Computed values

r2SCAN+rVV10 gives As4 Be1 Mg1 Sn2 (I-4) an averaged Mg self-IFC of 110 N/m, an averaged Be self-IFC of 105 N/m, an averaged Sn self-IFC of 168 N/m and an averaged As self-IFC of 150 N/m.
optB88-vdW gives an isolated sheet of Pt1 Se4 Te1 (P-1) (3 layers) (remark: doubtful: the gap is so narrow that the bands may be inverted) an electron effective mass m* of 0.44 m_0.
r²SCAN predicts that Mg1 Pt2 Sc2 (P4/mbm) has a ρλ along the worst axis of 14.9 ×10⁻¹⁶ Ω m².
r2SCAN+rVV10 predicts that As2 Au3 K1 Rb2 (R-3m) has an E_hull of 27 meV atom⁻¹, an energy of cohesion of 3.04 eV atom⁻¹, a mass density of 6.86 g/cm^3 and a formation enthalpy with spin-orbit coupling of -0.516 eV atom⁻¹.
r²SCAN gives Gd1 In1 (Pmmm) an ε_2^inter(3 eV) of 13 and an ε_2^inter(5 eV) of 7.3.
r2SCAN with HSE06 band edges gives fluorine at the oxygen position (F_O) in Ca1 O8 V2 Zr1 (I-4m2) (site 8i at 0.32 0 0.06, in the growth that favours it most) (remark: further charges may be stable) a defect formation energy at the valence band maximum (q = +1) of -2.10 eV and a defect formation energy at the valence band maximum (q = 0) of 0.92 eV.
PBEsol predicts that TiRuPtAl (P4mm) has an average DOS within approximately ±0.4 eV of the Fermi level of 0.608 states/eV per atom.
r²SCAN gives Na1 O8 S2 Sc1 (C2/m) a C46 of 11.7 GPa.
r2SCAN+rVV10 predicts that the GaPO4(01−12) (berlinite structure)/Hf(0001) interface has an interfacial distance of 1.18 angstrom.
r2SCAN+U predicts that As1 Mn1 O6 Zn1 (P-31c) has an EFG V_zz (Zn) of -0.38 ×10²¹ V/m², an asymmetry parameter of the electric field gradient at Zn of 0.00, an absolute value of the nuclear quadrupole coupling constant of zinc of 1.12 MHz, a position of the highest-frequency peak in the zinc NQR spectrum of 0.336 MHz, an EFG V_zz (Mn) of 1.46 ×10²¹ V/m² and an asymmetry parameter of the electric field gradient at Mn of 0.00.
r²SCAN predicts that orthorhombic perovskite SRO has a root mean square displacement (RMSD) of Sr along the crystallographic a axis at 298 K of 0.083 angstrom, a r.m.s. amplitude of vibration of strontium parallel to the b axis at 298 K of 0.079 angstrom, an rms displacement of Sr along c at 298 K of 0.080 angstrom, a root mean square displacement (RMSD) of Ru along the crystallographic a axis at 298 K of 0.051 angstrom, a r.m.s. amplitude of vibration of ruthenium parallel to the b axis at 298 K of 0.051 angstrom and an rms displacement of Ru along c at 298 K of 0.051 angstrom.
r²SCAN gives Rh2 Si2 Sm1 (I4/mmm) an ε_2^inter(3 eV) of 11 and an ε_2^inter(5 eV) of 7.0.
r²SCAN gives Hf2 N4 Ta1 Zr1 (P2/m) a modulus of rigidity (G) of 160 GPa, a Young's modulus E of 406 GPa, a lateral contraction ratio ν of 0.27, a mass density of 12.4 g/cm^3, a bulk modulus B of 291 GPa and a universal elastic anisotropy (A_U) of 0.79.
r2SCAN+rVV10 with HSE06 band edges predicts that a TaP(001) (I41md) contact on CdTe(100) (F-43m) (remark: this method failed a lab check: a barrier's change between two metals on one substrate) has a Φ_Bn of 0.01 eV and a Φ_Bp of 1.29 eV.
HSE06 predicts that Al1 Co2 Fe1 Ga1 Hf1 Ir2 (P-4m2) (1 + 1 superlattice) has a V/N of 14.0 Å^3/atom.
rev-vdW-DF2 gives La1 N1 Rh2 Si2 (I4/mmm) (+4.5% biaxial strain in the (100) plane) a computed E_g of 0.00 eV.
PBEsol predicts that Al1 Be2 Cu1 S4 (I-42m) has a min. optical phonon freq. at Γ (imag. as negative) of 125.7 1/cm, a one-third of the trace of the high-frequency dielectric tensor of 6.151, a directionally averaged long-wavelength refractive index of 2.480 and a birefringence (n_e − n_o) of 0.020.
r²SCAN gives PdAu2Zn8 (Imm2) a reflectivity (450 nm) of 70 %, a reflectivity (550 nm) of 69 %, a reflectivity (633 nm) of 70 % and a reflectivity (650 nm) of 70 %.
r2SCAN+rVV10 with HSE06 band edges gives P-4m2 InGaP2(112) [zincblende (110)] on Pbam Bi2Al4O9(100) a valence band offset ΔE_v (positive if lower in Bi2Al4O9) of 1.57 eV and a conduction band offset ΔE_c (positive if lower in Bi2Al4O9) of -0.505 eV.
r2SCAN with HSE06 band edges gives a carbon antisite on the silicon site (CSi) in hexagonal Al4SiC4 (in the growth that favours it most) a defect formation energy at the valence band maximum (q = +1) of 3.94 eV, a defect formation energy at the valence band maximum (q = 0) of 4.36 eV and a defect formation energy at the valence band maximum (q = -1) of 6.44 eV.
r²SCAN gives La1 Mg4 Ni2 (P42/mnm) an average QTAIM charge of La of 1.14 e, an average QTAIM charge of Mg of 1.23 e and an average QTAIM charge of Ni of -3.04 e.
r²SCAN predicts that Ca6TaO8 (Fm-3m) has a wavelength of the dip in reflectivity of 700 nm and a reflectance at the dip minimum of 1 %.
r²SCAN gives Ba2 O9 V3 (P21) a bulk modulus B_0 of 54 GPa.
r²SCAN gives Ca1 Ga1 Ge3 (P21/m) a V/N of 22.6 Å^3/atom.
PBEsol gives Ca1 Mg5 Se6 (C2/m) a heat of formation of -1.38 eV atom⁻¹.
r²SCAN gives C1 Sc2 Sn1 Ti1 (P4/mmm) a N_3d(E_F) of Sc in states/(eV·Sc atom) of 0.63, a N_3d(E_F) of Ti in states/(eV·Ti atom) of 0.96, a N_5s(E_F) of Sn in states/(eV·Sn atom) of 0.007, a N_5p(E_F) of Sn in states/(eV·Sn atom) of 0.053 and a N_2p(E_F) of C in states/(eV·C atom) of 0.059.
r²SCAN gives Ag1 Dy1 Se2 (P212121) (remark: 4f levels left out) an E_hull of 10 meV atom⁻¹ and a mass density of 7.18 g/cm^3. Measurements on Ag1 Dy1 Se2 (P212121) find a density of 7.12 g/cm³ (orthorhombic, AgErSe2 type, X-ray).
r²SCAN predicts that the (001) face of Be1 Co1 Ta4 (I422) (no spin) has a WF of 4.46 eV.
r²SCAN gives Cu2 S2 Se2 Si1 Zn1 (Fmm2) (at 2 GPa) a min. optical phonon freq. at Γ (imag. as negative) of 70.32 1/cm.
OFR2 gives Al1 Co4 Ga1 Nb2 (I-4m2) (remark: doubtful: it includes the strain energy of another functional's geometry) a heat of formation of -0.26 eV atom⁻¹.
r²SCAN predicts that Mg3Rh2 (P4/mbm) has a L* value of 77, an a* (CIELAB colour) of 3, a CIELAB yellow-blue coordinate b* of 5 and a C*_ab of 6.
r²SCAN gives As1 La1 P1 Rh2 (P4/nmm) an ε_2^inter(3 eV) of 11 and an ε_2^inter(5 eV) of 9.6.